DFT results

| formula | symmetry | method | result |
|---|---|---|---|
| Ti2Al3C4 | P63/mmc | PET-OMAD-S (machine-learned potential) | unit cell volume 192.0 Å³; number of atoms in the cell 18 |
| Ca2ThS4 | Cmmm | r2SCAN+D3(BJ)-ATM | cell volume 378.2 Å³; number of formula units Z 2 |
| Ru2Si3 | P21/c | r2SCAN meta-GGA | volume of the conventional unit cell (20 atoms) 274.2 Å³ |
| VCr5Mo | P21/m | DFT (PBEsol) | unit cell volume 168.0 Å³; number of atoms in the cell 14 |
| Ga2TeF4 | C2/c | r2SCAN+rVV10 | unit cell volume 1831 Å³; number of formula units Z 16 |
| FrRb4H5 | Immm | PET-MAD-S 1.6 (machine-learned potential) | cell volume V 577.0 Å³; number of atoms in the cell 20 |
| Pd3In2Sb | Cmcm | PET-OMat-S (machine-learned potential) | conventional cell volume (24 atoms) 501.1 Å³ |
| SrMg5Al2 | Immm | r2SCAN meta-GGA | unit cell volume 403.0 Å³; number of atoms in the cell 16; volume per atom 25.19 Å³ |
| CaB2SnO6 | R-3c | DFT (PBEsol) | volume of the conventional unit cell (hexagonal axes) 664.2 Å³; number of formula units Z 6 |
| MoRh6Ga | P4/mmm | DFT-LDA | volume of the conventional unit cell (8 atoms) 107.4 Å³ |
| Nb3B2 | P4/mbm | DFT (PBE) | conventional cell volume (10 atoms) 127.2 Å³ |
| CrRh5 | P4/mmm | DFT (PBEsol) | unit-cell volume (6 atoms) 78.86 Å³; volume per atom 13.14 Å³ |